formula & system & functional & energy of occupied surface states above the valence band maximum [eV] & mean tensile surface stress (τ$_{11}$ + τ$_{22}$)/2 [N/m] \\
\hline
(10-14) beta-NaN$_{3}$ surface & terminated by N over NaN & r2SCAN & 0.38 & -0.6 \\